DFT results

formula & space group & case & method & remark & result \\
\hline
RhPd4Al5 & P4/mmm & - & DFT-r2SCAN & - & reflectivity for light of wavelength 450 nm 23 %; reflectivity for light of wavelength 550 nm 48 %; reflectivity for light of wavelength 633 nm 71 %; reflectivity for light of wavelength 650 nm 75 % \\
La4BiTe3 & #221 & - & DFT-r2SCAN & - & atomic volume 34.9 A^3/atom \\
Si3As4 & #215 & conduction-band electrons & r²SCAN + spin-orbit coupling & The undoped crystal's own electrons and holes change the coefficient by 10 μV/K or more up to 10¹⁸ per cm³ at 600 K and up to 10¹⁹ at 900 K, and the second set's often at heavier doping and lower temperature too. Those values hang on the gap, and on giving electrons and holes the same relaxation time. r2SCAN usually makes a gap too narrow. HSE06 gives these bands a gap of 0.92 eV & thermoelectric power (TEP) at 300 K with doping of 1e+18 per cubic centimetre -452 μV K⁻¹; thermoelectric power (TEP) at 300 K with doping of 1e+19 per cubic centimetre -260 μV K⁻¹; thermoelectric power (TEP) at 300 K with doping of 1e+20 per cubic centimetre -104 μV K⁻¹; thermoelectric power (TEP) at 300 K with doping of 1e+21 per cubic centimetre -26 μV K⁻¹ \\
LiTl2CuSe2 & Ibam & - & r²SCAN+rVV10 & - & energy above the ground-state hull 26 meV/atom; cohesive energy (E_coh) 3.24 eV per atom; density 7.71 g/cm^3; ΔHf (incl. SOC) -0.551 eV per atom \\
Na3UF7 & #8 & - & r²SCAN+U & - & atomic volume 15.2 A^3/atom \\
Ba3YMo2O9 & #8 & - & r²SCAN+U & - & electron effective mass along the b axis 4.0 mₑ; me* (3° from c*) 5.4 mₑ; effective electron mass at 3° to the a direction 24 mₑ \\
CoRhPd & #107 & - & DFT-r2SCAN & - & E_f 0.01 eV per atom \\
SrYO(BO3) & #62 & T = 300 K & DFT-r2SCAN & - & 50% quantile of the κL-weighted phonon frequency distribution 61 cm⁻¹; 90% quantile of the κL-weighted phonon frequency distribution 203 cm⁻¹ \\